Simulation summary

Q: What does r2SCAN give for hexagonal GaCoV [P6<sub>3</sub>/mmc]?
A: The reflectance (450 nm) is 49 %, the reflectance (550 nm) is 61 %, the reflectance (633 nm) is 67 % and the reflectance (650 nm) is 67 %.

Q: What does r2SCAN give for CuZn4Ga [I4/mcm]?
A: The reflectance (450 nm) is 76 %, the reflectance (550 nm) is 75 %, the reflectance (633 nm) is 77 % and the reflectance (650 nm) is 77 %.

Task: estimate the r2SCAN result for tetragonal Zn<sub>2</sub>Cu<sub>2</sub>La [I4/mmm].
Answer: reflectance (450 nm) 58 %, reflectance (550 nm) 58 %, reflectance (633 nm) 69 % and reflectance (650 nm) 71 %